Simulation summary

Within DFT-HSE06, pyrite-type OsTe2 is found to have a volume of the conventional unit cell (Z = 4) of 261.8 Å³.
Within PET-OMat-S+D3(BJ) (machine-learned potential), rhombohedral ZnRuSrH6 in R3m is found to have a volume of the conventional unit cell (hexagonal axes, Z = 3) of 285.1 Å³ and a volume per atom of 10.56 Å³.
BaBiO2Cl in Cmcm was studied in WC, where its volume of the conventional unit cell (Z = 4) equals 432.6 Å³.
Within r2SCAN+U, tetragonal spinel Mn2CuO4 is found to have a volume of the conventional unit cell of 295.7 Å³, a number of atoms in the cell of 28 and a volume per atom of 10.56 Å³.
TlAlF6 in R-3 was studied in r2SCAN+rVV10, where its volume of the conventional unit cell (hexagonal axes, 24 atoms) equals 293.8 Å³.
monoclinic Tc4CoCa3O12 in Pm was studied in r2SCAN+U, where its volume of the conventional unit cell equals 225.8 Å³, its number of atoms in the cell equals 20 and its volume per atom equals 11.29 Å³.
Within SevenNet-l3i5 (machine-learned potential), In5Ga3 in Pmmm is found to have a volume of the conventional unit cell (8 atoms) of 195.8 Å³.
Within MACE-MPA-0 (machine-learned potential), tetragonal MoW2Nb3 in P4/mmm is found to have a volume of the conventional unit cell (6 atoms) of 102.0 Å³ and a volume per atom of 17.00 Å³.
Within MACE-MPA-0 (machine-learned potential), GeCr2VSeS5 in P1 is found to have a volume of the conventional unit cell (10 atoms) of 183.8 Å³ and a volume per atom of 18.38 Å³.
Within DFT-r2SCAN, SrBeF4 in P21/c is found to have a volume of the conventional unit cell of 303.8 Å³ and a number of formula units Z of 4.
Within DFT-PBE, orthorhombic TaTiSi4 in Amm2 is found to have a volume of the conventional unit cell of 176.7 Å³ and a number of formula units Z of 2.
Within r2SCAN+D3(BJ), hexagonal Li3N in P6/mmm is found to have a volume of the conventional unit cell of 43.23 Å³ and a number of atoms in the cell of 4.